## CmIr₃P in I4mm
r2SCAN results
interband ε2 (0.5 eV): 49
interband ε2 (0.75 eV): 45
interband ε2 (1 eV): 54
interband ε2 (1.25 eV): 42
interband ε2 (1.5 eV): 31
interband ε2 (2 eV): 22